First-principles data

When Hf$_{3}$Zr$_{3}$TaN$_{8}$ [R-3m] is calculated with r²SCAN, the volume is 12.3 Å³/atom.

When Hg2WMoN4 [P-6m2] is calculated with MACE-MPA-0 (machine-learned potential) (remark: doubtful: it relaxed to a cell whose proportions differ from the given one's by over 8%), the volume is 15.1 Å³/atom.

We ran G0W0 with spin-orbit coupling on BaLaAuS$_{3}$ [Cmcm] and found that its computed band gap is 2.78 eV.

We ran r2SCAN+rVV10 on the SiO$_{2}$(001) (I-42d)/Ca$_{2}$Sn(100) (Pnma) interface and found that its work of separation is 1.06 J/m², its shortest distance across is 2.23 Å and its interface dipole is 0.72 eV.